{"compound": "zirconium boride Zr2B", "space_group": "P42/mnm", "method": "r2SCAN meta-GGA", "unit cell volume [Å³]": 113.8, "number of atoms in the cell": 6}
{"compound": "CGe3Si3Sn", "space_group": "Cm", "method": "GFN1-xTB (tight binding)", "unit cell volume [Å³]": 325.7, "number of formula units Z": 2, "volume per atom [Å³]": 20.35}
{"compound": "FeBe3", "space_group": "Pmmn", "method": "DFT (PBEsol)", "unit cell volume (Z = 2) [Å³]": 64.32}
{"compound": "intermetallic HfWMn4", "space_group": "F-43m", "method": "DFT (PBEsol)", "unit cell volume (24 atoms) [Å³]": 305.1, "volume per atom [Å³]": 12.71}
{"compound": "intermetallic Al3Ag", "space_group": "Pm-3m", "method": "EAM (force field)", "unit cell volume [Å³]": 66.78, "number of formula units Z": 1}
{"compound": "Sr4ZnS5", "space_group": "I4/mmm", "method": "r2SCAN meta-GGA", "unit cell volume (Z = 2) [Å³]": 513.5}
{"compound": "zinc rhodium chromium oxide ZnRhCrO4", "space_group": "P4322", "method": "PBE+U", "unit cell volume [Å³]": 311.1, "number of formula units Z": 4}
{"compound": "magnesium scandium aluminum nitride Mg3ScAlN4", "space_group": "P2/m", "method": "r2SCAN meta-GGA", "unit cell volume [Å³]": 209.7, "number of atoms in the cell": 18}
{"compound": "intermetallic ScIrNiGa", "space_group": "P63mc", "method": "r2SCAN meta-GGA", "unit cell volume [Å³]": 124.1, "number of atoms in the cell": 8}
{"compound": "intermetallic Ni2Au", "space_group": "I4/mmm", "method": "OFR2", "unit cell volume [Å³]": 76.17, "number of atoms in the cell": 6}
{"compound": "thallium indium sulfide TlInS2", "space_group": "R-3m", "method": "r2SCAN meta-GGA", "unit cell volume (hexagonal axes, Z = 3) [Å³]": 291.0}
{"compound": "manganese sulfide Mn5S6", "space_group": "C2/m", "method": "r2SCAN meta-GGA", "unit cell volume [Å³]": 390.7, "number of atoms in the cell": 22}
{"compound": "C5Ge3", "space_group": "P-43m", "method": "DFT (PBE)", "unit cell volume (Z = 1) [Å³]": 82.96}
{"compound": "Br2IK3", "space_group": "P-3m1", "method": "DFT (PBE)", "unit cell volume [Å³]": 242.5, "number of atoms in the cell": 6}
{"compound": "lutetium bismuth selenide LuBiSe3", "space_group": "C2/m", "method": "vdW-DF3-opt2", "unit cell volume [Å³]": 558.2, "number of formula units Z": 4, "volume per atom [Å³]": 27.91}
{"compound": "silver cadmium iodide Ag2CdI4", "space_group": "I-42m", "method": "HSE06 hybrid DFT", "unit cell volume (14 atoms) [Å³]": 560.3}